According to HSE, F on the Se site in Ag2GaAlSe4 (I-4, #82) has a transition level above valence band (+1/-1) of 1.33 eV and a transition level below conduction band (+1/-1) of 0.55 eV.

According to r²SCAN, the (11-20) surface of Al5P2Sb3 (R3m) (4.2 Å film) has a surface ionization energy of 5.73 eV.

At the r²SCAN level, Sr4Rh3C5 (C2/m, #12) shows an elastic constant (C46) of 2.6 GPa.

At the DFT-LDA level, HfTiVSi6 (Cm, #8) shows a density of states within about 0.2 eV of the Fermi level of 0.496 states/eV per atom.